Computed values

cubic Li2PdAl in F-43m; RPA on RPBE's orbitals, for r2SCAN's lowest face; surface energy in the random phase approximation 0.90 J m⁻²